According to SevenNet-0 (machine-learned potential), SnMnCu2SSe3 in Cm has a volume of the conventional unit cell of 372.8 Å³ and a number of formula units Z of 2.
At the GGA-PBEsol level, intermetallic Nb5Hf in C2/m shows a unit cell volume (12 atoms) of 217.2 Å³ and a volume per atom of 18.10 Å³.
According to HSEsol, MoSi (molybdenum silicide) in Pm-3m has a volume of the conventional unit cell (2 atoms) of 27.06 Å³ and a volume per atom of 13.53 Å³.
According to GGA-PBEsol, intermetallic BaIr in Pnma has a cell volume V of 235.5 Å³ and a number of formula units Z of 4.
At the r²SCAN level, NaRhSi (sodium rhodium silicide) in Pnma shows a unit cell volume of 195.2 Å³ and a number of formula units Z of 4.
At the revPBE+D3 level, Tl6SeI4 in P4/mnc shows a volume of the conventional unit cell (Z = 2) of 819.1 Å³.
At the r²SCAN level, intermetallic WCu5 in P6322 shows a unit-cell volume of 148.3 Å³ and a number of formula units Z of 2.
At the r2SCAN+D4 level, HIO3 in P212121 shows a unit cell volume (Z = 4) of 244.0 Å³ and a volume per atom of 12.20 Å³.